compound	symmetry	theory	result
ilmenite cadmium metastannate	R-3, No. 148	MACE-MPA-0+D3(BJ) (machine-learned potential)	unit cell volume (hexagonal axes) 397.0 Å³; number of formula units Z 6
In2Al3BN6	R3, No. 146	DFT-PBEsol	unit cell volume (hexagonal axes, 36 atoms) 415.6 Å³
TiNb2N3	Immm, No. 71	MACE-MPA-0 (machine-learned potential)	unit cell volume 125.8 Å³; number of formula units Z 2; volume per atom 10.48 Å³
CuTiS2	Pm, No. 6	r2SCAN+rVV10	unit cell volume (Z = 2) 132.5 Å³